| compound | symmetry | case | functional | cell volume per atom [Å3/atom] |
|---|---|---|---|---|
| CuGa3 intermetallic | P4/mmm | - | r²SCAN | 15 |
| EuGe2O5 | C2/c | - | r²SCAN | 12 |
| Mg2ZnO3 | P3m1 | at 12 GPa | GGA-PBEsol | 10 |
| BaAlSi (barium aluminum silicide) | P-6m2 | - | r²SCAN | 28 |
| Ba2ScS4 | I4/mmm | - | TM | 27 |
| Cd3Sc3As3SeS2 | Cm | - | PET-OMat-S (machine-learned potential) | 28 |
| CaPdGe (calcium palladium germanide) | Pnma | - | r²SCAN | 20 |
| HfAg5 intermetallic | P4/mmm | - | r²SCAN | 18 |
| HfPtAu intermetallic | P4/mmm | - | r²SCAN | 18 |
| NaBi3O4Br2 | Amm2 | - | GGA-PBEsol | 19 |
| PbCdSTe | P3m1 | - | PET-OMAD-S (machine-learned potential) | 33 |
| CuHg2InSe4 (copper mercury indium selenide) | I-42m | - | HSE | 27 |